First-principles data

At the r2SCAN level, orthorhombic Ti₄ZnN₂ (space group Cmcm) shows an incompressibility of 193 GPa.
According to r2SCAN+U, tetragonal Rb₃WF₆ (space group P4/mnc) has an E_VBM − E_VBM(opposite spin) of 3.95 eV and a fully spin-polarised energy range at the bottom of the conduction band of 0.27 eV.
According to r2SCAN, HfAl2Ge (space group I4/mmm) has an average volume per atom of 17 Å^3/atom.
According to r2SCAN, Pd2InSe3 (space group P-3m1) has a σ_abs/V for a small spherical nanoparticle in water at λ = 400–700 nm of 17 μm²/μm³ and a σ_abs/V for a small spherical nanoparticle in water at λ = 700–1350 nm of 6.1 μm²/μm³.
According to r2SCAN, rhombohedral Li₂PbP₂O₇ (space group R32) has a theoretical min. direct gap (incl. SOC) of 4.49 eV.
According to HSE06, rhombohedral ScHBr₂ (space group R3m) has a theoretical Eg (direct) of 3.71 eV and a theoretical band gap with SOC of 3.50 eV.
According to PBEsol, HfZrO₄ (HZO) (space group I4₁/amd) has an average volume per atom of 11 Å^3/atom.
At the r2SCAN level, tetragonal Pt₃AuZn₈ (space group I4/mmm) shows a R(450 nm) of 68 %, a R(550 nm) of 75 %, a R(633 nm) of 80 % and a R(650 nm) of 81 %.
At the r2SCAN level, beta-iron tetraphosphide (space group C2/c) shows a largest phonon frequency in the Brillouin zone of 542 cm^-1, a highest zone-center longitudinal optical phonon frequency of 534 cm^-1, a ⟨ωph⟩ of 340 cm^-1, a Debye temperature from the first moment of the phonon density of states of 653 K, a widest gap in the phonon density of states of 0 cm^-1 and a vibrational energy at 0 K of 63.3 meV atom⁻¹.
At the GW (G0W0 from r2SCAN) level, rhombohedral In₄AlAs₄Sb (space group R3m) (strained +1.5% in shear between [11̄00] and [112̄0]) (remark: doubtful: the result may have an error that comes from the set-up or the analysis) shows a theoretical minimum direct band gap of 0.526 eV.
At the HSE06 level, orthorhombic HfRhSi₂ (space group Pmn2₁) shows an average volume per atom of 15 Å^3/atom.
According to r2SCAN+U+rVV10, trigonal CdFe₂I₂Br₆ (space group P3̄) has a magnetization M of 0.0 Bohr magnetons per atom.